{"compound": "InKTe2", "space_group": "I-4m2", "method": "r²SCAN", "volume of the conventional unit cell (Z = 2) [Å³]": 294.5, "volume per atom [Å³]": 36.81}
{"compound": "Ni4FeHf", "space_group": "F-43m", "method": "r²SCAN", "cell volume [Å³]": 297.4, "number of formula units Z": 4, "volume per atom [Å³]": 12.39}
{"compound": "TaVO4", "space_group": "Cmc21", "method": "PBEsol", "volume of the unit cell [Å³]": 275.3, "number of formula units Z": 4}
{"compound": "Ru3Ta3GeSi2", "space_group": "P-62m", "method": "PBEsol", "cell volume [Å³]": 132.2, "number of atoms in the cell": 9}
{"compound": "Mo2La3N3O4", "space_group": "Immm", "method": "PET-OMAD-S (machine-learned potential)", "volume of the conventional unit cell [Å³]": 322.8, "number of formula units Z": 2}
{"compound": "Ta3Ti", "space_group": "R-3m", "method": "PBEsol", "unit cell volume (hexagonal axes) [Å³]": 208.2, "number of formula units Z": 3, "volume per atom [Å³]": 17.35}
{"compound": "Al7InLa8O24", "space_group": "Pm-3m", "method": "r2SCANh", "cell volume V [Å³]": 446.8, "number of formula units Z": 1}
{"compound": "Ti2WS4Se2", "space_group": "P-6m2", "method": "r2SCAN+D3(BJ)", "volume of the conventional unit cell [Å³]": 180.4, "number of formula units Z": 1}
{"compound": "Sn2CoLa6", "space_group": "Amm2", "method": "r²SCAN", "conventional cell volume [Å³]": 564.5, "number of atoms in the cell": 18}
{"compound": "AgCuCr2SbS6", "space_group": "C2", "method": "MACE-MPA-0 (machine-learned potential)", "volume of the conventional unit cell [Å³]": 485.2, "number of formula units Z": 2, "volume per atom [Å³]": 22.05}
{"compound": "Zn3Hg2S2Te3", "space_group": "R3m", "method": "PBEsol", "cell volume (hexagonal axes) [Å³]": 802.5, "number of formula units Z": 3}
{"compound": "TaV2Pt", "space_group": "Ama2", "method": "r²SCAN", "volume of the conventional unit cell [Å³]": 239.8, "number of atoms in the cell": 16}
{"compound": "B2 RuTi", "space_group": "Pm-3m", "method": "PBEsol", "volume of the unit cell (2 atoms) [Å³]": 28.26}
{"compound": "CsSr2Nb3O10", "space_group": "P4/mmm", "method": "r²SCAN", "unit cell volume [Å³]": 239.7, "number of formula units Z": 1}
{"compound": "C8H11N3O3S", "space_group": "P-1", "method": "r2SCAN+rVV10", "volume of the unit cell [Å³]": 500.2, "number of formula units Z": 2}
{"compound": "ZrBaTe3", "space_group": "Pnma", "method": "r2SCAN+rVV10", "conventional cell volume (Z = 4) [Å³]": 670.4, "volume per atom [Å³]": 33.52}
{"compound": "Zn2Pb2BeTe5", "space_group": "R3m", "method": "r²SCAN", "unit cell volume (hexagonal axes) [Å³]": 993.8, "number of atoms in the cell": 30, "volume per atom [Å³]": 33.13}
{"compound": "MoTaO4", "space_group": "Cmmm", "method": "r²SCAN", "cell volume V [Å³]": 142.1, "number of formula units Z": 2}
{"compound": "Bi2(SO4)3 (bismuth sulphate)", "space_group": "C2/c", "method": "HSE06", "unit-cell volume (Z = 4) [Å³]": 1023, "volume per atom [Å³]": 15.05}
{"compound": "LiNaP2O6", "space_group": "C222", "method": "HSE06", "cell volume V (20 atoms) [Å³]": 273.8}
{"compound": "MoTi", "space_group": "Cmmm", "method": "PBE", "unit cell volume (Z = 2) [Å³]": 63.83, "volume per atom [Å³]": 15.96}
{"compound": "MgCu2S2", "space_group": "R-3m", "method": "PET-OMAD-S (machine-learned potential)", "cell volume (hexagonal axes, 15 atoms) [Å³]": 231.8}
{"compound": "LaBr2I", "space_group": "Cmcm", "method": "PBEsol", "unit-cell volume [Å³]": 520.7, "number of atoms in the cell": 16}
{"compound": "FeSc2GeSi", "space_group": "C2/m", "method": "r²SCAN", "volume of the unit cell (Z = 4) [Å³]": 336.6, "volume per atom [Å³]": 16.83}